Computed values

Ca$_{2}$SnSe$_{2}$S [Imm2], +2.25% biaxial strain in the (001) plane / DFT (LDA) / elastic strain energy 8.640 meV atom⁻¹ / average in-plane normal stress (+ tensile, − compressive) 2.447 GPa
Mg$_{2}$SiO$_{4}$ (dimagnesium silicate) [Cmc2$_{1}$], +2.4% biaxial strain in the (001) plane, other dimensions held / MS0 / elastic strain energy 11.22 meV atom⁻¹ / average in-plane normal stress (+ tensile, − compressive) 8.265 GPa